Computed values

1. Ga$_4$CdSb$_4$Se (R3m), H at an interstitial site ($\mathrm{H_{i}}$), in the growth that favours it most: r2SCAN+rVV10 with HSE06 band edges defect formation energy at the valence band maximum (q = +1) 1.62 eV, defect formation energy at the valence band maximum (q = -1) 2.25 eV
2. Zr$_7$Sr$_2$O$_{16}$ (R-3), vacant O site ($\mathrm{Va_{O}}$), site 6c at 0 0 0.43, in the growth that favours it most: r2SCAN with HSE06 band edges (remark: further charges may be stable) defect formation energy at the valence band maximum (q = +2) -7.58 eV, defect formation energy at the valence band maximum (q = +1) -3.35 eV, defect formation energy at the valence band maximum (q = 0) 0.68 eV
3. rhombohedral indium(III) bromide (InBr3) (R-3), dysprosium-for-indium substitution, under the most favorable growth conditions for the defect: r2SCAN+rVV10 with HSE06 band edges defect formation energy at the valence band maximum (q = 0) 0.11 eV, defect formation energy at the valence band maximum (q = -1) 3.96 eV, defect formation energy at the valence band maximum (q = -2) 7.92 eV
4. TaCuRb$_2$Se$_4$ (Fddd), Se interstitial ($\mathrm{Se_{i}}$), in the growth that favours it most: r2SCAN+rVV10 with HSE06 band edges defect formation energy at the valence band maximum (q = +2) 0.81 eV, defect formation energy at the valence band maximum (q = +1) 0.68 eV, defect formation energy at the valence band maximum (q = 0) 1.01 eV, defect formation energy at the valence band maximum (q = -1) 3.34 eV, defect formation energy at the valence band maximum (q = -2) 6.20 eV
5. Na$_2$KP$_3$O$_9$ (P-1), F substituting for O ($\mathrm{F_{O}}$), site 2i at 0.39 0.11 0.23, in the growth that favours it most: r2SCAN with HSE06 band edges defect formation energy at the valence band maximum (q = +1) -2.63 eV, defect formation energy at the valence band maximum (q = 0) 2.27 eV, defect formation energy at the valence band maximum (q = -1) 6.41 eV
6. C$_8$H$_{20}$Cl$_4$N$_2$Pb (P2$_1$/c), vacant N site ($\mathrm{Va_{N}}$), in equilibrium with the phases into which the crystal would decompose: r2SCAN+rVV10 with HSE06 band edges (remark: further charges may be stable; By its imaginary polar vibration the perfect crystal would distort at 0 K, and these numbers are for the undistorted form) defect formation energy at the valence band maximum (q = +1) 0.44 eV, defect formation energy at the valence band maximum (q = -1) 2.23 eV
7. GaSc$_3$O$_6$ (R-3), Zr substituting for Sc ($\mathrm{Zr_{Sc}}$), in the growth that favours it most: r2SCAN with HSE06 band edges (remark: further charges may be stable) defect formation energy at the valence band maximum (q = +1) -3.38 eV, defect formation energy at the valence band maximum (q = 0) 2.04 eV
8. ZnYAsO (P4/nmm), O-on-As antisite ($\mathrm{O_{As}}$), in the growth that favours it most: r2SCAN with HSE06 band edges defect formation energy at the valence band maximum (q = +1) 1.84 eV, defect formation energy at the valence band maximum (q = 0) 2.99 eV, defect formation energy at the valence band maximum (q = -1) 3.17 eV
9. AgCuAl2O4 (P-6m2), Cu vacancy, in the growth that favours it most: r2SCAN with HSE06 band edges defect formation energy at the valence band maximum (q = 0) 1.61 eV, defect formation energy at the valence band maximum (q = -1) 1.70 eV
10. ordered Cd$_{0.25}$Zn$_{0.75}$Se (P-43m), vacant Zn site ($\mathrm{Va_{Zn}}$), in the growth that favours it most: r2SCAN with HSE06 band edges defect formation energy at the valence band maximum (q = +2) 1.55 eV, defect formation energy at the valence band maximum (q = 0) 2.27 eV, defect formation energy at the valence band maximum (q = -1) 2.45 eV, defect formation energy at the valence band maximum (q = -2) 3.40 eV
11. GaLa$_2$N$_3$ (C2/c), Mg substituting for Ga ($\mathrm{Mg_{Ga}}$), in equilibrium with the phases into which the crystal would decompose: r2SCAN with HSE06 band edges (remark: further charges may be stable) defect formation energy at the valence band maximum (q = +1) 2.57 eV, defect formation energy at the valence band maximum (q = 0) 1.68 eV, defect formation energy at the valence band maximum (q = -1) 1.86 eV
12. dibismuth triselenide (C2/m), F substituting for Se ($\mathrm{F_{Se}}$), site 4i at 0.43 0 0.14, in the growth that favours it most: r2SCAN+rVV10 with HSE06 band edges defect formation energy at the valence band maximum (q = +1) -0.01 eV, defect formation energy at the valence band maximum (q = 0) 0.83 eV